Calculated properties

With r²SCAN, we obtain for AuGeTeO6 [C2/c] a dE_g/dP of 15.1 meV/GPa, a theoretical volume deformation potential of the band gap aV of -1.52 eV, a theoretical hydrostatic deformation potential of the lowest direct gap (dE/d ln V) of -1.52 eV, a fractional change in magnetic moment per fractional change in volume of -0.48 and an incompressibility K of 101 GPa.
Calculations on a P-on-N substitution (PN) in disilicon dinitride oxide [Cmc21] with DD-RSH-CAM (remark: further charges may be stable) yield a (2+/1+) level relative to the valence band maximum of 0.88 eV, a (2+/1+) level's depth below the conduction band minimum of 7.25 eV, a (1+/0) level relative to the valence band maximum of 1.86 eV, a donor ionization energy (1+/0) of 6.27 eV, a (0/2−) level relative to the valence band maximum of 6.96 eV and a (0/2−) level's depth below the conduction band minimum of 1.17 eV.